Simulation summary

formula  space group  theory  formation energy [eV per atom]
ScAuGe  F-43m  r²SCAN  -0.78
MgGe3Te4  R3m  r²SCAN  -0.26
CsRe2P2  I4/mmm  r²SCAN+rVV10  -0.33
RbLi2Bi  Pmmn  r²SCAN+rVV10  -0.60